Calculated properties

PbSnSSe (space group R3m), (11-20) surface, 6.3 Å film by LDA (remark: doubtful: it includes the strain energy of another functional's geometry) -> surface energy 0.63 J/m2